Computed values

When Sr2LaNi (Cmcm) is calculated with DFT-LDA, the R(58.4 nm) from TDDFT is 1.9 %, the R(30.4 nm) from TDDFT is 0.64 %, the TDDFT absorption depth at 58.4 nm is 17.2 nm and the TDDFT absorption depth at 30.4 nm is 35.3 nm.